According to GGA-PBEsol, IrCaRbH₆ (F4̄3m) has a min. optical phonon freq. at Γ (imag. as negative) of 99.42 1/cm, a one-third of the trace of the high-frequency dielectric tensor of 3.813, a n_avg (long-wavelength limit, mean over directions) of 1.953 and a signed birefringence (n_ε − n_ω) of 0.000.
According to GGA-PBEsol, B₂PAs (P4̄m2) has a min. optical phonon freq. at Γ (imag. as negative) of 245.2 1/cm, a Tr(κ_L)/3 at 300 K of 407.5 W/m-K, a lattice thermal conductivity perpendicular to the c axis at 300 K of 437.1 W/m-K, a lattice thermal conductivity κ_L along c at 300 K of 348.4 W/m-K and a mean κ_lat of the monoisotopic crystal at T = 300 K of 438.9 W/m-K.
At the HSE06 level, In₂ZnLa₃ (P4/mmm) shows a min. optical phonon freq. at Γ (imag. as negative) of 60.69 1/cm.
At the GGA-PBEsol level, CaSrO₄ (C2) (under biaxial strain of -1.5% in the (001) plane) shows a min. optical phonon freq. at Γ (imag. as negative) of 130.6 1/cm, a Tr(κ_L)/3 at 300 K of 5.604 W/m-K and a mean κ_lat of the monoisotopic crystal at T = 300 K of 5.624 W/m-K.
At the GGA-PBEsol level, Al₃Ni₂Mo (P4/mmm) shows a min. optical phonon freq. at Γ (imag. as negative) of 112.7 1/cm.
According to PET-OMat-S (machine-learned potential), Cu₂SiSe₃ (Imm2) (at a pressure of 2 GPa) has a min. optical phonon freq. at Γ (imag. as negative) of 52.59 1/cm.
According to GGA-PBEsol, Zr2RuIn (P4/mmm) (at 8 GPa) has a min. optical phonon freq. at Γ (imag. as negative) of 96.34 1/cm.
According to rigid-ion Morse (force field), brookite TiO₂ (+2.25% shear deformation between [100] and [001]) has a min. optical phonon freq. at Γ (imag. as negative) of 148.9 1/cm.
According to PBEsol+D3(BJ), BaCu2SiS4 (I-42m) has a min. optical phonon freq. at Γ (imag. as negative) of 57.91 1/cm.
According to HSE06, CaYIr4 (F-43m) (+3% biaxial strain in the (001) plane) has a min. optical phonon freq. at Γ (imag. as negative) of -40.81 1/cm.
According to HISS, AlB₂ (P6/mmm) (+0.5% strain applied along the [0001] axis) has a min. optical phonon freq. at Γ (imag. as negative) of 309.2 1/cm.
According to r²SCAN, AuRb₂F (Cmcm) has a min. optical phonon freq. at Γ (imag. as negative) of -55.23 1/cm.